* monoclinic C6H8CdCl2N2 (P2_1/m), neutral chlorine monovacancy, Wyckoff 2e, x = 0.11, y = 0.25, z = 0.85, chlorine-rich growth conditions: r2SCAN+rVV10 formation energy without structural relaxation 4.15 eV, Δμ_tot 1 μ_B
* rhombohedral LuTiN2 (R-3m): r2SCAN enthalpy of formation -1.91 eV atom⁻¹
* tetragonal Pr2IrAg (P4/mmm): r2SCAN enthalpy of formation -0.45 eV atom⁻¹
* YPt4Ge (Pmma), (001) surface, 6.8 Å film: HSE06 calculated band-gap energy 0.00 eV
* NiAs-type palladium monotelluride: optB88-vdW DOS near E_F (about ±0.4 eV) 0.533 states/eV per atom
* monoclinic Rb2CaThO4 (P2/m): r2SCAN ⟨q_Bader⟩(Rb) 0.81 e, ⟨q_Bader⟩(Ca) 1.56 e, ⟨q_Bader⟩(Th) 2.61 e, ⟨q_Bader⟩(O) -1.45 e
* tetragonal Y2FeGa (P4/mmm), Mössbauer hyperfine parameters of 57Fe: r2SCAN Fe isomer shift δ (vs. α-Fe) 0.00 mm/s, quadrupole splitting (QS) at the Fe site -1.24 mm/s, iron electric field gradient (V_zz) -7.47 ×10²¹ V/m², electric field gradient asymmetry η at the iron nucleus 0.00, Fe spin moment (atomic sphere) 2.73 μ_B
* In3Ga2As4Bi (R3m): PET-OMAD-S (machine-learned potential) minimum optical phonon frequency ω_min at the Γ point (imaginary modes negative) 21.83 cm⁻¹
* C2H7AgN6O (P21/c): HSE06 calculated band-gap energy 4.52 eV
* monoclinic Ca2Au2Al3 (C2/m): r2SCAN unscreened plasma frequency 4.63 eV, Fermi velocity v_F (rms) 5.79 ×10⁵ m/s, product of electrical resistivity ρ and carrier mean free path λ 14.9 ×10⁻¹⁶ Ω m², minimum plasma frequency 3.88 eV, largest principal plasma frequency 5.19 eV, resistivity scaling figure of merit ρλ for the best axis 13.1 ×10⁻¹⁶ Ω m²
* 1T-tin(IV) selenide: r2SCAN+rVV10 maximum directional lattice thermal conductivity at 300 K from the Boltzmann transport equation with r2SCAN 9.73 W m-1 K-1
* Ba3Pu2O7 (C2/m): r2SCAN+U net spin moment 0.00 μB/atom
* tetragonal barium aluminum sulfide (BaAl2S4) (I422): r2SCAN+rVV10 single-crystal elastic constant C11 62.9 GPa, single-crystal elastic constant C12 20.3 GPa, single-crystal elastic constant C13 20.4 GPa, single-crystal elastic constant C33 114 GPa, single-crystal elastic constant C44 23.6 GPa, single-crystal elastic constant C66 15.0 GPa
* Ag2NiCr2S6 (C2/m): r2SCAN mean atomic volume 19.6 Å³ per atom
* tetragonal SrNb2Au2 (I4/mmm): HISS mean atomic volume 22.1 Å³ per atom
* monoclinic OsRuP4 (P2/m): PBEsol calculated smallest valence-to-conduction band gap at the same k-point 1.054 eV